Ca3Ag2 (P4/mbm) by r2SCAN => unit cell volume (Z = 2) 288.1 Å³, volume per atom 28.81 Å³
fluorite-type PtAl2 (Fm-3m) by PET-OMAD-S (machine-learned potential) => unit cell volume 204.9 Å³, number of formula units Z 4
TaS (I41md) by r²SCAN+SOC => unit cell volume 122.5 Å³, number of atoms in the cell 8
orthorhombic LuOsIrB2 (lutetium osmium iridium boride) (#43) by r2SCAN => unit cell volume 571.2 Å³, number of formula units Z 8, volume per atom 14.28 Å³